Calculated properties

Crystal & Symmetry & Functional & Result \\
\hline
Ru$_2$ThSi$_2$ & I4/mmm, no. 139 & r²SCAN & signed spin polarisation of the current (majority +, minority −) 0.00 %; smallest principal value of the plasma frequency tensor 3.59 eV; highest Drude plasma frequency along any direction 5.92 eV; product of bulk resistivity and electron mean free path 14.3 10⁻¹⁶ Ω m²; resistivity × electron MFP, best axis 9.0 10⁻¹⁶ Ω m²; product of bulk resistivity and mean free path along the least favourable axis 20.2 10⁻¹⁶ Ω m² \\
Zn$_5$Mn & Cm, no. 8 & r²SCAN & stiffness coefficient c$_{11}$ 155 GPa; stiffness coefficient c$_{12}$ 56.7 GPa; stiffness coefficient c$_{13}$ 68.1 GPa; stiffness coefficient c$_{22}$ 127 GPa; stiffness coefficient c$_{23}$ 68.0 GPa; stiffness coefficient c$_{33}$ 141 GPa \\